{"compound": "YRhF7", "space_group": "P21/c", "method": "DFT (r2SCAN)", "electron density of states mass [m_e]": 40, "effective density of conduction states at 300 K [per cm³]": 6.3e+21, "distance to the next conduction band of its spin [eV]": 0.00, "hole mass [m_e]": 22, "hole density of states mass [m_e]": 16, "effective density of valence states at 300 K [per cm³]": 1.7e+21}
{"compound": "La2AuAlTe5", "space_group": "Cmc2_1", "method": "r2SCAN+rVV10", "electron density of states mass [m_e]": 0.41, "effective density of conduction states at 300 K [per cm³]": 6.7e+18, "distance to the next conduction band [eV]": 0.27, "hole mass [m_e]": 0.58, "hole density of states mass [m_e]": 0.95, "effective density of valence states at 300 K [per cm³]": 2.3e+19}